Calculated properties

[N12] orthorhombic K2PdS2 (Cmc21, #36): volume of the unit cell = 489.4 Å³, number of atoms in the cell = 20, volume per atom = 24.47 Å³
[r2SCAN+rVV10] orthorhombic BiScSe3 (Fddd, #70): unit cell volume (Z = 16) = 2235 Å³
[vdW-DF3-opt2] tetragonal ordered Ge0.5Si2.5N4 (I-4, #82): unit cell volume (28 atoms) = 279.8 Å³
[DFT (PBEsol)] BSiSbN4 (R3): unit cell volume (hexagonal axes, 21 atoms) = 308.9 Å³, volume per atom = 14.71 Å³
[DFT (PBEsol)] rhombohedral ordered Mg0.5Cd0.5Se (R3m, #160): cell volume (hexagonal axes, 12 atoms) = 326.4 Å³
[DFT (PBEsol)] monoclinic BaSr2Pb3Se6 (C2/m, #12): volume of the unit cell = 722.7 Å³, number of atoms in the cell = 24, volume per atom = 30.11 Å³
[DFT (PBE)] tetragonal Hf3Zr3WN7 (I4mm, #107): unit cell volume = 326.2 Å³, number of formula units Z = 2
[DFT (PBEsol)] Mg2Te3O (P21): conventional cell volume = 311.1 Å³, number of formula units Z = 2, volume per atom = 25.92 Å³
[SevenNet-l3i5 (machine-learned potential)] tetragonal NaBiF2I2 (P4mm, #99) (remark: doubtful: it relaxed to a cell whose proportions differ from the given one's by over 8%): conventional cell volume (Z = 1) = 167.0 Å³
[DFT (PBEsol)] Sn7Se2Te5 (C2/m): cell volume V (28 atoms) = 830.2 Å³
[r2SCAN+D4] Bi4Se3S3 (Pmc21): volume of the conventional unit cell = 536.4 Å³, number of atoms in the cell = 20
[r2SCAN meta-GGA] rhombohedral Ca3Ag8Zn (R3m, #160): unit cell volume (hexagonal axes) = 755.3 Å³, number of atoms in the cell = 36
[PBE+U] monoclinic LiNi3AlO5 (C2/m, #12): unit-cell volume = 356.0 Å³, number of formula units Z = 4
[WC] LaSe2 (C2/m): conventional cell volume (Z = 4) = 342.9 Å³
[DFT-LDA] CsCl-type cesium bromide: unit cell volume = 71.33 Å³, number of atoms in the cell = 2
[DFT (PBE)] orthorhombic TiGe3O8 (Cmmm, #65): volume of the unit cell (24 atoms) = 243.9 Å³, volume per atom = 10.16 Å³
[EAM (force field)] orthorhombic Ti2Co3NiAl10 (Amm2, #38) (remark: doubtful: it relaxed to a cell whose proportions differ from the given one's by over 8%): conventional cell volume (Z = 2) = 492.2 Å³
[DFT (PBEsol)] monoclinic In2GaAlO6 (Cm, #8): volume of the conventional unit cell = 232.1 Å³, number of formula units Z = 2
[r2SCAN meta-GGA] hexagonal RbScS2 (P63/mmc, #194): cell volume V (Z = 2) = 194.4 Å³
[PET-OMat-S (machine-learned potential)] Co3Ag2Cu (C2/m): unit-cell volume (Z = 2) = 161.8 Å³
[HSE06 hybrid DFT] Cu3Au-type Pt3Ti: volume of the conventional unit cell = 59.75 Å³, number of atoms in the cell = 4
[r2SCAN meta-GGA] Cs2UO2F4 (C2/m): unit cell volume (18 atoms) = 369.0 Å³, volume per atom = 20.50 Å³
[r2SCAN meta-GGA] SnSiN2 (Ima2): cell volume V = 202.1 Å³, number of atoms in the cell = 16, volume per atom = 12.63 Å³
[PET-OMAD-S (machine-learned potential)] tetragonal ScZr2Al (P4/mmm, #123): cell volume V = 83.35 Å³, number of atoms in the cell = 4